Computed values

[r2SCAN] RbScSe2 (space group R-3m): net spin moment = 0.00 μB/atom
[PBEsol+SOC] CoPd (space group Pmma), under an applied pressure of 20 GPa: net spin moment = 1.10 μB/atom; vs lab value: CoPd (phase not stated) at ambient pressure: saturation moment per atom 1.16 μB